With PET-OMAD-S (machine-learned potential), we obtain for Pd₅Ga (space group No. 59) an average volume per atom of 14.4 A^3/atom.
With r²SCAN, we obtain for CaIn₂F₈ (space group No. 12) a highest polar longitudinal optical phonon frequency of 628 cm-1.
With Hartree-Fock, we obtain for TlSnGaF₆ (space group No. 143) a calculated minimum vertical band gap of 11.75 eV.
With GGA-PBEsol, we obtain for Ba2CdGa2O6 (space group C2/m) (remark: doubtful) a directional harmonic mean hole mass ⟨1/m_h*⟩⁻¹ of 1.287 m_e.
Calculations on Eu2STe (space group P4/mmm) with r²SCAN yield a N(E) within ~0.2 eV of E_F of 1.703 states/eV per atom, a mean magnitude of the group velocity on the Fermi surface of 0.443 10⁵ m/s, a spin polarization near E_F of 99.03 % and a maximum local spin moment of 6.551 μ_B.
Calculations on NaRhF₆ (space group No. 148) with SevenNet-0 (machine-learned potential) (remark: doubtful: it relaxed to a cell whose proportions differ from the given one's by over 8%) yield a wavenumber of the lowest-lying optical phonon at the Brillouin zone centre (negative if imaginary) of 42.10 cm-1.
Calculations on Sc₃IrO₆ (space group No. 148) with r²SCAN yield an avg. on-site spring constant k of Sc of 248 N/m, an avg. on-site spring constant k of Ir of 526 N/m and an avg. on-site spring constant k of O of 210 N/m.
Calculations on interstitial Ga in CaGa2O4 (space group P21/c) with DD-RSH-CAM yield a trap level E_t − E_v (3+/+) of 4.43 eV and a trap depth E_c − E_t (3+/+) of 2.38 eV.